Simulation summary

Task: estimate the DFT (r2SCAN) result for Ca2ZnSn2 (space group C2/m) (remark: metallic, and in good metals electrons carry most of the heat).
Answer: Pugh's ratio B/G 1.57, longitudinal wave velocity 4.23 km s⁻¹, shear sound velocity 2.49 km s⁻¹, average acoustic velocity 2.76 km s⁻¹, θ_Debye 275 K and minimum lattice thermal conductivity 0.58 W/mK

Task: estimate the r2SCAN+rVV10 result for C2H9N4NaO3S (space group P-1).
Answer: Pugh's ratio B/G 2.52, longitudinal wave velocity 4.51 km s⁻¹, shear sound velocity 2.29 km s⁻¹, average acoustic velocity 2.57 km s⁻¹, θ_Debye 359 K and minimum lattice thermal conductivity 1.1 W/mK

Q: What does DFT (r2SCAN) give for Pt9Sn2Sb (space group P4/mmm) (remark: metallic, and in good metals electrons carry most of the heat)?
A: The Pugh's ratio B/G is 4.16, the longitudinal wave velocity is 4.02 km s⁻¹, the shear sound velocity is 1.71 km s⁻¹, the average acoustic velocity is 1.94 km s⁻¹, the θ_Debye is 227 K and the minimum lattice thermal conductivity is 0.64 W/mK.

Task: estimate the DFT (r2SCAN) result for Ir6In5B2 (space group P-62m) (remark: metallic, and in good metals electrons carry most of the heat).
Answer: Pugh's ratio B/G 2.41, longitudinal wave velocity 4.52 km s⁻¹, shear sound velocity 2.33 km s⁻¹, average acoustic velocity 2.61 km s⁻¹, θ_Debye 305 K and minimum lattice thermal conductivity 0.79 W/mK

Q: What does DFT (r2SCAN) give for Mg8Ni4B (space group Fd-3m) (remark: metallic, and in good metals electrons carry most of the heat)?
A: The Pugh's ratio B/G is 1.86, the longitudinal wave velocity is 6.01 km s⁻¹, the shear sound velocity is 3.36 km s⁻¹, the average acoustic velocity is 3.75 km s⁻¹, the θ_Debye is 442 K and the minimum lattice thermal conductivity is 1.1 W/mK.

Q: What does DFT (r2SCAN) give for LaYSc6 (space group P-6m2) (remark: metallic, and in good metals electrons carry most of the heat)?
A: The Pugh's ratio B/G is 1.69, the longitudinal wave velocity is 4.73 km s⁻¹, the shear sound velocity is 2.72 km s⁻¹, the average acoustic velocity is 3.02 km s⁻¹, the θ_Debye is 298 K and the minimum lattice thermal conductivity is 0.62 W/mK.

Task: estimate the DFT (r2SCAN) result for CaLa2Co (space group R-3m) (remark: metallic, and in good metals electrons carry most of the heat).
Answer: Pugh's ratio B/G 2.76, longitudinal wave velocity 2.75 km s⁻¹, shear sound velocity 1.36 km s⁻¹, average acoustic velocity 1.52 km s⁻¹, θ_Debye 139 K and minimum lattice thermal conductivity 0.29 W/mK

Q: What does DFT (r2SCAN) give for ZnAlAsS (space group R3m)?
A: The Pugh's ratio B/G is 1.85, the longitudinal wave velocity is 5.74 km s⁻¹, the shear sound velocity is 3.21 km s⁻¹, the average acoustic velocity is 3.58 km s⁻¹, the θ_Debye is 384 K and the minimum lattice thermal conductivity is 0.88 W/mK.

Q: What does DFT (r2SCAN) give for LaPtAl2 (space group Cmcm) (remark: metallic, and in good metals electrons carry most of the heat)?
A: The Pugh's ratio B/G is 1.95, the longitudinal wave velocity is 4.49 km s⁻¹, the shear sound velocity is 2.48 km s⁻¹, the average acoustic velocity is 2.76 km s⁻¹, the θ_Debye is 296 K and the minimum lattice thermal conductivity is 0.68 W/mK.

Task: estimate the DFT (r2SCAN) result for HfZn2In (space group P4/mmm) (remark: metallic, and in good metals electrons carry most of the heat).
Answer: Pugh's ratio B/G 1.64, longitudinal wave velocity 4.41 km s⁻¹, shear sound velocity 2.55 km s⁻¹, average acoustic velocity 2.83 km s⁻¹, θ_Debye 324 K and minimum lattice thermal conductivity 0.78 W/mK

Q: What does DFT (r2SCAN) give for Sc2TeS (space group R3m) (remark: metallic, and in good metals electrons carry most of the heat)?
A: The Pugh's ratio B/G is 1.57, the longitudinal wave velocity is 5.69 km s⁻¹, the shear sound velocity is 3.34 km s⁻¹, the average acoustic velocity is 3.70 km s⁻¹, the θ_Debye is 399 K and the minimum lattice thermal conductivity is 0.90 W/mK.

Task: estimate the DFT (r2SCAN) result for YSiS3 (space group P2_1/c).
Answer: Pugh's ratio B/G 2.10, longitudinal wave velocity 5.17 km s⁻¹, shear sound velocity 2.79 km s⁻¹, average acoustic velocity 3.11 km s⁻¹, θ_Debye 334 K and minimum lattice thermal conductivity 0.78 W/mK

Task: estimate the DFT (r2SCAN) result for DyPtP (space group P-6m2) (remark: metallic, and in good metals electrons carry most of the heat).
Answer: Pugh's ratio B/G 2.65, longitudinal wave velocity 4.30 km s⁻¹, shear sound velocity 2.16 km s⁻¹, average acoustic velocity 2.42 km s⁻¹, θ_Debye 270 K and minimum lattice thermal conductivity 0.68 W/mK

Q: What does DFT (r2SCAN) give for Cu4Ag3 (space group I4/mmm) (remark: metallic, and in good metals electrons carry most of the heat)?
A: The Pugh's ratio B/G is 3.84, the longitudinal wave velocity is 4.19 km s⁻¹, the shear sound velocity is 1.84 km s⁻¹, the average acoustic velocity is 2.08 km s⁻¹, the θ_Debye is 257 K and the minimum lattice thermal conductivity is 0.75 W/mK.

Q: What does DFT (r2SCAN) give for VWCr3 (space group Cmcm) (remark: metallic, and in good metals electrons carry most of the heat)?
A: The Pugh's ratio B/G is 1.50, the longitudinal wave velocity is 5.61 km s⁻¹, the shear sound velocity is 3.33 km s⁻¹, the average acoustic velocity is 3.69 km s⁻¹, the θ_Debye is 465 K and the minimum lattice thermal conductivity is 1.2 W/mK.

Q: What does r2SCAN+rVV10 give for CuBr2 (space group C2/m)?
A: The Pugh's ratio B/G is 1.84, the longitudinal wave velocity is 2.68 km s⁻¹, the shear sound velocity is 1.50 km s⁻¹, the average acoustic velocity is 1.67 km s⁻¹, the θ_Debye is 170 K and the minimum lattice thermal conductivity is 0.37 W/mK.